Simulation summary

When FrEuBr3 (Cmcm, no. 63) is calculated with r2SCAN+rVV10, the effective density of valence states at 300 K is 3.1e+21 per cm³ and the distance to the next valence band of its spin is 0.00 eV. When CsPuRuO6 (P-1, no. 2) is calculated with DFT (r2SCAN), the effective density of valence states at 300 K is 1.7e+20 per cm³, the distance to the next valence band of its spin is 0.25 eV and the distance to the valence top of the other spin is 0.29 eV. We ran r2SCAN+U on CsBe2VF8 (R-3, no. 148) and found that its effective density of valence states at 300 K is 2e+21 per cm³, its distance to the next valence band of its spin is 0.00 eV and its distance to the valence top of the other spin is 2.37 eV. We ran r2SCAN+U on tetragonal cerium niobate and found that its effective density of valence states at 300 K is 6.3e+20 per cm³, its distance to the next valence band of its spin is 0.00 eV and its distance to the valence top of the other spin is 2.96 eV. When Ca5Cr3O13 (P1, no. 1) is calculated with r2SCAN+U, the effective density of valence states at 300 K is 1e+21 per cm³, the distance to the next valence band of its spin is 0.00 eV and the distance to the valence top of the other spin is 0.13 eV. When K2Ce2NpS6 (C2/m, no. 12) is calculated with r2SCAN+rVV10, the effective density of valence states at 300 K is 8.4e+20 per cm³, the distance to the next valence band of its spin is 0.00 eV and the distance to the valence top of the other spin is 1.96 eV. We ran DFT (r2SCAN) on Pa2NpO7 (R-3m, no. 166) and found that its effective density of valence states at 300 K is 1.3e+21 per cm³, its distance to the next valence band of its spin is 0.00 eV and its distance to the valence top of the other spin is 1.33 eV. When CaIrBr6 (C2/m, no. 12) is calculated with r2SCAN+rVV10, the effective density of valence states at 300 K is 1.8e+20 per cm³, the distance to the next valence band of its spin is 0.07 eV and the distance to the valence top of the other spin is 0.18 eV. When pyrochlore Y2V2O7 is calculated with r2SCAN+U, the effective density of valence states at 300 K is 1.9e+21 per cm³, the distance to the next valence band of its spin is 0.00 eV and the distance to the valence top of the other spin is 1.31 eV. When K2PbCuF8 (P-1, no. 2) is calculated with DFT (r2SCAN), the effective density of valence states at 300 K is 1.1e+21 per cm³, the distance to the next valence band of its spin is 0.24 eV and the distance to the valence top of the other spin is 0.05 eV. When K2PbCoO4 (I-4, no. 82) is calculated with r2SCAN+U, the effective density of valence states at 300 K is 2.5e+20 per cm³, the distance to the next valence band of its spin is 0.33 eV and the distance to the valence top of the other spin is 0.03 eV. When NaAgZr2F11 (P-1, no. 2) is calculated with DFT (r2SCAN), the effective density of valence states at 300 K is 1.3e+21 per cm³, the distance to the next valence band of its spin is 0.90 eV and the distance to the valence top of the other spin is 0.21 eV. We ran r2SCAN+U on Tl2Ni(SeO4)2·6H2O (P2_1/c, no. 14) and found that its effective density of valence states at 300 K is 1.5e+20 per cm³, its distance to the next valence band of its spin is 0.00 eV and its distance to the valence top of the other spin is 0.11 eV. When mitscherlichite (K2CuCl4·2H2O) is calculated with DFT (r2SCAN), the effective density of valence states at 300 K is 1.1e+20 per cm³, the distance to the next valence band of its spin is 0.07 eV and the distance to the valence top of the other spin is 0.03 eV. When Rb2SrUTe4 (P2/m) is calculated with r2SCAN+rVV10, the effective density of valence states at 300 K is 3.4e+19 per cm³, the distance to the next valence band of its spin is 0.37 eV and the distance to the valence top of the other spin is 0.56 eV. When Sr3Pm2PuN6 (C2/m) is calculated with DFT (r2SCAN), the effective density of valence states at 300 K is 2.2e+19 per cm³, the distance to the next valence band of its spin is 0.74 eV and the distance to the valence top of the other spin is 0.91 eV. We ran r2SCAN+U on AgZnCrF6 (P-31c, no. 163) and found that its effective density of valence states at 300 K is 5.4e+20 per cm³, its distance to the next valence band of its spin is 0.00 eV and its distance to the valence top of the other spin is 0.11 eV. When Bi4(BO3)4(O2) (P-1, no. 2) is calculated with DFT (r2SCAN), the effective density of valence states at 300 K is 4.6e+20 per cm³, the distance to the next valence band of its spin is 0.01 eV and the distance to the valence top of the other spin is 0.01 eV. We ran r2SCAN+U on RbW3Cl9 (P-3) and found that its effective density of valence states at 300 K is 2e+20 per cm³, its distance to the next valence band of its spin is 0.01 eV and its distance to the valence top of the other spin is 0.00 eV. We ran r2SCAN+U on BaLa8CoSi6O26 (P1, no. 1) and found that its effective density of valence states at 300 K is 6.2e+20 per cm³, its distance to the next valence band of its spin is 0.03 eV and its distance to the valence top of the other spin is 0.18 eV. When CsNiCr2O8 (P-1, no. 2) is calculated with r2SCAN+U, the effective density of valence states at 300 K is 1.6e+20 per cm³, the distance to the next valence band of its spin is 0.30 eV and the distance to the valence top of the other spin is 0.30 eV. When nickel tantalate (NiTa2O6) (Pbcn, no. 60) is calculated with r2SCAN+U, the effective density of valence states at 300 K is 5e+20 per cm³, the distance to the next valence band of its spin is 0.00 eV and the distance to the valence top of the other spin is 0.30 eV. When K5PuO6 (C2/m, no. 12) is calculated with DFT (r2SCAN), the effective density of valence states at 300 K is 7.1e+20 per cm³, the distance to the next valence band of its spin is 0.00 eV and the distance to the valence top of the other spin is 0.06 eV. When CuMoF6 (I4/mmm, no. 139) is calculated with r2SCAN+U, the effective density of valence states at 300 K is 9.1e+20 per cm³, the distance to the next valence band of its spin is 0.00 eV and the distance to the valence top of the other spin is 0.24 eV.